First-principles data

Formula & Space group & System & Theory & Result \\
\hline
Li$_{10}$Ca$_2$O$_7$ (lithium calcium oxide) & P$\bar{3}$m1 & - & PBEsol, harmonic & PBEsol frequency of the lowest zone-center optical mode (imaginary given as negative) 95 1/cm; GGA-PBEsol frequency of the top Gamma-point phonon excluding the LO shift 697 1/cm; PBEsol frequency of the softest cell-doubling mode (negative values denote imaginary modes) 46 1/cm; most negative phonon frequency (PBEsol, 0 if no imaginary modes) 0 1/cm; PBEsol highest phonon frequency ω$_{max}$ 708 1/cm; average phonon frequency (PBEsol) 394 1/cm \\
ilmenite-type NiMnO$_3$ & - & transition: Curie & r2SCAN+rVV10 fit to orders & paramagnetic Curie temperature θ$_p$ by total-energy mapping of magnetic orders -430 K; magnon bandwidth from energy mapping 147 meV; spin stiffness D (fit to magnetic orderings) 907 meV Å² \\
La-Os compound La$_2$Os & Pnnm & (010) face & DFT (PBE) & electron work function 2.36 eV \\
KMn$_2$NS & I4mm & - & r2SCAN+rVV10 & net magnetization 0.00 Bohr magnetons per atom \\